DFT results

Formula & Symmetry & Case & Method & Result \\
\hline
orthorhombic V$_6$Mn$_5$Ge & Immm & - & r2SCAN & volume magnetization μ$_{0M}$ 0.034 T; spin polarization ratio at the Fermi level 31 % \\
monoclinic Cd$_5$ZnSeS$_3$Te$_2$ & Cm & ε$_{biax}$ = -3% in the (010) plane & Stillinger-Weber (force field) & frequency of the lowest Γ-point optical mode (negative values denote imaginary frequencies) 71.62 cm-1 \\
trigonal CrSbPoO$_6$ & P$\bar{3}$1c & - & r²SCAN+U & formation enthalpy -1.7 eV/atom \\
rhombohedral LaPd$_2$Ga & R$\bar{3}$m & - & PBEsol & average DOS within approximately ±0.2 eV of the Fermi level 0.546 states/eV per atom; Fermi-surface average of v$_F$ 5.356 10⁵ m/s \\
cubic calcium zirconium hexafluoride & - & ε$_{biax}$ = +1.6% in the (001) plane & HSE06+BSE & binding energy of the lowest Q = 0 exciton 3.715 eV; E$_{opt}$ (first bright exciton) 6.390 eV; n at 589 nm including e–h interaction 1.461 \\
orthorhombic Ca$_4$Pt$_3$Au & Pmm2 & - & r2SCAN & Ca 3d partial density of states at the Fermi level per eV per Ca atom 0.17; Pt 5d partial density of states at the Fermi level per eV per Pt atom 0.094; Au 5d partial density of states at the Fermi level per eV per Au atom 0.023 \\
cubic ZrV$_2$O$_7$ (zirconium pyrovanadate) & Pa$\bar{3}$ & CB electrons & r²SCAN with spin–orbit coupling & thermopower at 900 K for a doping level of 1e+18 cm⁻³ -723 μV K⁻¹; thermopower at 900 K for a doping level of 1e+19 cm⁻³ -524 μV K⁻¹; thermopower at 900 K for a doping level of 1e+20 cm⁻³ -328 μV K⁻¹; thermopower at 900 K for a doping level of 1e+21 cm⁻³ -143 μV K⁻¹ \\
monoclinic Cs$_2$Cu(CO$_3$)$_2$ & C2/m & - & HSE06 & largest magnitude of the magnetisation integrated over one Cu-centred atomic sphere 0.73 μB \\